We ran DFT-PBEsol on bct Sn (I4/mmm) and found that its volume of the unit cell (2 atoms) is 52.27 Å³. We ran revTPSS on Ge3SiTiW (C2) and found that its volume of the unit cell (Z = 2) is 176.6 Å³ and its volume per atom is 14.72 Å³. We ran DFT-r2SCAN on Cs2NaRuF6 (Fm-3m) and found that its cell volume (Z = 4) is 670.4 Å³. When Hg2O (Pn-3m) is calculated with PBE+D3(BJ), the conventional cell volume is 141.3 Å³ and the number of atoms in the cell is 6.